Computed values

## barium tetragermanate in P321
r²SCAN results
volume of the conventional unit cell (Z = 3): 559.0 Å³

## HfTi intermetallic in R-3m
PET-OMAD-S (machine-learned potential) results
volume of the unit cell (hexagonal axes): 115.4 Å³
number of formula units Z: 3

## K4IF3 in Pm-3m
PBE+D3(BJ) results
volume of the conventional unit cell (8 atoms): 226.8 Å³
volume per atom: 28.35 Å³

## Li2Ag intermetallic in R3m
PW91 results
unit cell volume (hexagonal axes): 158.2 Å³
number of atoms in the cell: 9

## terbium iron arsenide (Tb5Fe12As7) in P4/mmm
r²SCAN results
unit cell volume: 427.4 Å³
number of atoms in the cell: 24

## HfFeAg4 intermetallic in F-43m
HSE06 results
volume of the conventional unit cell (Z = 4): 441.2 Å³

## Hg2SnSe4 in P-42m
HSE06 results
cell volume V: 208.8 Å³
number of formula units Z: 1

## cadmium mercury zinc telluride (CdHgZn2Te4) in P-42m
r²SCAN results
unit cell volume (8 atoms): 254.5 Å³
volume per atom: 31.81 Å³

## lithium yttrium nitride (Li3YN2) in P-3m1
r²SCAN results
volume of the unit cell (Z = 1): 59.10 Å³
volume per atom: 9.850 Å³

## Cs2Se2O5 in P1
SevenNet-l3i5 (machine-learned potential) results
cell volume V: 249.2 Å³
number of atoms in the cell: 9

## Mg2P2Se6 in R-3
r2SCAN+rVV10 results
cell volume (hexagonal axes): 716.4 Å³
number of formula units Z: 3

## MnIrCoPb intermetallic in Imm2
MACE-MPA-0 (machine-learned potential) results
cell volume (8 atoms): 125.9 Å³
volume per atom: 15.73 Å³

## Y2SbO2 in I4/mmm
PBEsol results
cell volume (Z = 2): 190.6 Å³

## Ba2LaMg3 intermetallic in P63/mmc
r²SCAN results
cell volume: 453.1 Å³
number of formula units Z: 2

## NaFeSb2O6 in R3
PET-OMat-S (machine-learned potential) results
remark: not the ground state
unit cell volume (hexagonal axes): 418.7 Å³
number of formula units Z: 3

## calcium manganese chloride (CaMnCl4) in P2/m
r2SCAN+rVV10 results
unit-cell volume (Z = 1): 149.5 Å³